sodium manganese vanadium fluoride (NaMn2VF8) (Cmmm, No. 65)
functional: r2SCAN+U
site-averaged Mn spin moment (incl. induced contributions): 5 μ_B
site-averaged V spin moment (incl. induced contributions): 2 μ_B

strontium iridium oxide (SrIrO3) (C2/c, No. 15)
functional: DFT (r2SCAN)
site-averaged Ir spin moment (incl. induced contributions): 0.98 μ_B

Ba2Fe2Si2C (C2/m)
functional: DFT (r2SCAN)
site-averaged Fe spin moment (incl. induced contributions): 1.54 μ_B

potassium sodium mercury fluoride (KNa2HgF6) (R3, No. 146)
functional: DFT (r2SCAN)
site-averaged Hg spin moment (incl. induced contributions): 1 μ_B

manganese gallium boride (MnGaB) (Cmmm, No. 65)
functional: DFT (r2SCAN)
remark: With all its spins parallel, the crystal lies 8.3 meV per spin above this order in r2SCAN, which is far less than in the model. So its spins don't follow the model, and none of these values can be relied on
site-averaged Mn spin moment (incl. induced contributions): 2.31 μ_B

intermetallic VCrAl (I4mm, No. 107)
functional: DFT (r2SCAN)
site-averaged V spin moment (incl. induced contributions): 1.96 μ_B
site-averaged Cr spin moment (incl. induced contributions): 1.96 μ_B

francium sodium molybdenum fluoride (Fr2NaMoF6) (Fm-3m, No. 225)
functional: r2SCAN+U
site-averaged Mo spin moment (incl. induced contributions): 3 μ_B

silver nickel oxide (Ag2NiO2) (C2/m, No. 12)
functional: DFT (r2SCAN)
site-averaged Ni spin moment (incl. induced contributions): 0.94 μ_B